[r2SCAN] YSbO2F2 in P-4m2, No. 115: cell volume V (6 atoms) = 81.56 Å³